Calculated properties

Crystal, Space group, Theory, Result
rhombohedral Sb2Se3, R-3m, r²SCAN+rVV10, mean on site force constant (Sb) 78 N/m; mean on site force constant (Se) 67 N/m
triclinic K₂GeSe₃, P1̄, r²SCAN+rVV10, mean on site force constant (K) 27 N/m; mean on site force constant (Ge) 218 N/m; mean on site force constant (Se) 99 N/m
CaAl2Se4, Cccm, r²SCAN+rVV10, mean on site force constant (Ca) 43 N/m; mean on site force constant (Al) 177 N/m; mean on site force constant (Se) 127 N/m
orthorhombic HgCd₃O₄ (mercury cadmium oxide), Pmn2₁, r2SCAN meta-GGA, mean on site force constant (Hg) 92 N/m; mean on site force constant (Cd) 143 N/m; mean on site force constant (O) 141 N/m
alpha-triniobium octabromide, -, r²SCAN+rVV10, mean on site force constant (Nb) 265 N/m; mean on site force constant (Br) 105 N/m
orthorhombic InWO₄ (indium tungsten oxide), Cmmm, r²SCAN+U, mean on site force constant (In) 270 N/m; mean on site force constant (W) 507 N/m; mean on site force constant (O) 233 N/m
cubic NbNiGa intermetallic, F4̄3m, r2SCAN meta-GGA, mean on site force constant (Nb) 225 N/m; mean on site force constant (Ni) 201 N/m; mean on site force constant (Ga) 158 N/m
rhombohedral MgHfN₂ (magnesium hafnium nitride), R3̄m, r2SCAN meta-GGA, mean on site force constant (Mg) 128 N/m; mean on site force constant (Hf) 324 N/m; mean on site force constant (N) 221 N/m
orthorhombic Tl₂Ni₃Se₄ (thallium nickel selenide), Fmmm, r2SCAN meta-GGA, mean on site force constant (Tl) 15 N/m; mean on site force constant (Ni) 148 N/m; mean on site force constant (Se) 127 N/m
monoclinic K₃Rh(C₂O₄)₂Cl₂·4H₂O, C2/m, r2SCAN meta-GGA, mean on site force constant (K) 37 N/m; mean on site force constant (Rh) 497 N/m; mean on site force constant (H) 283 N/m; mean on site force constant (C) 854 N/m; mean on site force constant (O) 476 N/m; mean on site force constant (Cl) 77 N/m
cubic Ga₂Cu₃CaSb₂O₁₂, Pn3̄, r2SCAN meta-GGA, mean on site force constant (Ca) 94 N/m; mean on site force constant (Cu) 218 N/m; mean on site force constant (Ga) 246 N/m; mean on site force constant (Sb) 578 N/m; mean on site force constant (O) 227 N/m
ThCr2Si2-type Ni₂BaAs₂, -, r2SCAN meta-GGA, mean on site force constant (Ba) 57 N/m; mean on site force constant (Ni) 101 N/m; mean on site force constant (As) 133 N/m